Simulation summary

With DFT-r2SCAN, we obtain for Sc17TiB36 in R-3m a unit cell volume (hexagonal axes, Z = 3) of 1614 Å³ and a volume per atom of 9.960 Å³.
With DFT-r2SCAN, we obtain for Be2C3 in Pnnm a unit cell volume of 81.91 Å³, a number of formula units Z of 2 and a volume per atom of 8.191 Å³.
With DFT-PBEsol, we obtain for AgAl5 in Pmmm a unit cell volume (6 atoms) of 97.75 Å³ and a volume per atom of 16.29 Å³.
Calculations on CdZnSeS in R3m with DFT-r2SCAN yield a unit cell volume (hexagonal axes) of 288.2 Å³ and a number of formula units Z of 3.
Calculations on Ti2NiSi6 in Immm with MACE-MPA-0 (machine-learned potential) yield a unit cell volume (Z = 2) of 275.8 Å³.
Calculations on titanium disulfide in R-3m with vdW-DF3-opt2 yield a unit cell volume (hexagonal axes, 9 atoms) of 184.0 Å³.
With r2SCAN+rVV10, we obtain for BiGaTe in R-3m a unit cell volume (hexagonal axes) of 592.7 Å³ and a number of formula units Z of 6.
With DFT-r2SCAN, we obtain for Nb4W2C3 in C2/m a unit cell volume of 242.9 Å³ and a number of atoms in the cell of 18.